DFT results

LaRh2Pt3 (Cmmm) by HSEsol => unit cell volume 209.9 Å³, number of formula units Z 2
chalcopyrite ZnSiP2 by DFT (PBEsol) => unit cell volume 299.7 Å³, number of formula units Z 4